Computed values

Q: What does r2SCAN+rVV10 give for orthorhombic MgSiN2 in Pna21?
A: The density is 3.16 g/cm3, the E_hull (compound itself excluded from the hull) is -215 meV/atom and the cohesive energy of the solid is 5.48 eV atom⁻¹.
When it is measured, the density is 3.12 g/cm³ (X-ray density, X-ray powder diffraction).

Task: estimate the r2SCAN+rVV10 result for MgBaTe2 in Pnma.
Answer: density 4.98 g/cm3, E_hull (compound itself excluded from the hull) 37 meV/atom and cohesive energy of the solid 3.80 eV atom⁻¹

Q: What does r2SCAN meta-GGA give for GaAg3SrSe4 in P1?
A: The density is 5.80 g/cm3, the E_hull (compound itself excluded from the hull) is 63 meV/atom and the cohesive energy of the solid is 3.35 eV atom⁻¹.

Q: What does r2SCAN+rVV10 give for RhAsS in P213?
A: The density is 7.18 g/cm3, the E_hull (compound itself excluded from the hull) is 7 meV/atom and the cohesive energy of the solid is 4.75 eV atom⁻¹.
As measured, RhAsS (pyrite type, Pa-3) has a density of 7.22 g/cm³ (298 K, X-ray density).

Task: estimate the r2SCAN meta-GGA result for NbCu3O4 in C2/c.
Answer: density 5.54 g/cm3, E_hull (compound itself excluded from the hull) 43 meV/atom and cohesive energy of the solid 5.19 eV atom⁻¹

Task: estimate the r2SCAN meta-GGA result for AgSbO3 in P23 (spin-unpolarized).
Answer: density 6.73 g/cm3

Q: What does r2SCAN meta-GGA give for Pb7Se6Te in R3m?
A: The density is 6.213 g/cm3, the average nearest-neighbour interatomic distance is 2.869 Å, the unit-cell parameter a is 4.210 Å, the lattice constant c is 107.2 Å and the average distance from the Pb site to its 4 nearest neighbors is 3.047 Å.

Task: estimate the r2SCAN+rVV10 result for amorphous Zr60Ta23Ge17 oxide (remark: a learned potential made the glass).
Answer: density 5.91 g/cm3

Task: estimate the r2SCAN meta-GGA result for Ba4CoO4S in P3m1.
Answer: density 5.51 g/cm3, E_hull (compound itself excluded from the hull) 100 meV/atom and cohesive energy of the solid 5.05 eV atom⁻¹

Task: estimate the r2SCAN+rVV10 result for InGeTe3 in P-31m.
Answer: density 5.94 g/cm3, E_hull (compound itself excluded from the hull) -25 meV/atom and cohesive energy of the solid 3.11 eV atom⁻¹

Q: What does r2SCAN+rVV10 give for glassy La0.4Al0.38Ge0.22O1.61 (remark: a learned potential made the glass)?
A: The density is 4.829 g/cm3, the Young's modulus of elasticity is 88.321 GPa, the average cation coordination number is 5.424, the bond length averaged over all bonds is 2.167 Å and the formation energy relative to the pure elements is -3.106 eV atom⁻¹.

Task: estimate the r2SCAN meta-GGA result for amorphous Ni59Al22Nb12W7 (remark: a learned potential made the glass).
Answer: density 8.554 g/cm3 and formation energy relative to the pure elements -0.237 eV atom⁻¹

Task: estimate the r2SCAN meta-GGA result for YSiGe in P6/mmm (1 + 1 superlattice).
Answer: density 5.137 g/cm3, average nearest-neighbour interatomic distance 2.658 Å, unit-cell parameter a 4.232 Å, lattice constant c 7.904 Å, average distance from Si to its 3 nearest neighbors 2.443 Å and average distance from Ge to its 3 nearest neighbors 2.443 Å

Q: What does r2SCAN+rVV10 give for AlTeBr in Pnnm?
A: The density is 4.09 g/cm3, the E_hull (compound itself excluded from the hull) is -24 meV/atom and the cohesive energy of the solid is 3.45 eV atom⁻¹.

Task: estimate the r2SCAN+rVV10 result for Ga2HgS2 in R-3m.
Answer: density 5.68 g/cm3, E_hull (compound itself excluded from the hull) 43 meV/atom and cohesive energy of the solid 3.17 eV atom⁻¹

Q: What does r2SCAN+U give for SnTiTl4O6 in P21/c?
A: The density is 8.77 g/cm3 and the E_hull (compound itself excluded from the hull) is 36 meV/atom.

Task: estimate the r2SCAN meta-GGA result for Al2Ga3N2Sb3 in I-4m2.
Answer: density 5.403 g/cm3, average nearest-neighbour interatomic distance 2.268 Å, unit-cell parameter a 3.794 Å, lattice constant c 28.04 Å and average distance from the Sb site to its 4 nearest neighbors 2.596 Å

Q: What does r2SCAN+rVV10 give for glassy Se0.49Te0.22Ge0.18S0.11 (remark: a learned potential made the glass)?
A: The density is 4.404 g/cm3, the Young's modulus of elasticity is 14.807 GPa, the CN_avg is 2.387, the bond length averaged over all bonds is 2.429 Å and the formation energy relative to the pure elements is -0.081 eV atom⁻¹.

Q: What does r2SCAN+U give for W3Zn2O8 in R3m?
A: The density is 8.98 g/cm3.

Q: What does r2SCAN meta-GGA give for amorphous Fe67Co17P11W5 (remark: a learned potential made the glass; some cells are partly ordered)?
A: The density is 8.36 g/cm3.

Task: estimate the r2SCAN meta-GGA result for WZrO4 in Cmcm.
Answer: density 7.63 g/cm3, E_hull (compound itself excluded from the hull) 226 meV/atom, cohesive energy of the solid 6.87 eV atom⁻¹ and total DOS at the Fermi energy 0.14 per eV per atom

Q: What does r2SCAN meta-GGA give for CuMoTi6 in I4/mmm?
A: The density is 5.72 g/cm3.

Task: estimate the r2SCAN meta-GGA result for InZnON in Pca21.
Answer: density 6.38 g/cm3, E_hull (compound itself excluded from the hull) 33 meV/atom and cohesive energy of the solid 3.71 eV atom⁻¹

Q: What does r2SCAN meta-GGA give for TiMnPtGa in F-43m?
A: The density is 10.4 g/cm3.